{"compound": "WTi4Sc3N8", "space_group": "#166", "method": "r²SCAN", "states at Fermi level [per eV per atom]": 0.39}
{"compound": "AlAgV2", "space_group": "#129", "method": "r²SCAN", "states at Fermi level [per eV per atom]": 0.26}